amorphous Zr2Al2O7, As on Al's site, mean over sites by hybrid DFT (HSE06) (remark: this method failed its lab check; a learned potential made the glass) => transition level above valence band (+2/+1) 3.08 eV, transition level below conduction band (+2/+1) 2.19 eV, transition level above valence band (+1/0) 1.75 eV, transition level below conduction band (+1/0) 3.52 eV, transition level above valence band (0/-1) 4.60 eV, transition level below conduction band (0/-1) 0.67 eV
sillenite-type Bi12GeO20, O-site vacancy (VO), site 8c at 0.1 0.1 0.1 by r²SCAN with HSE06 band edges (remark: further charges may be stable) => transition level above valence band (+2/0) 2.35 eV, transition level below conduction band (+2/0) 1.27 eV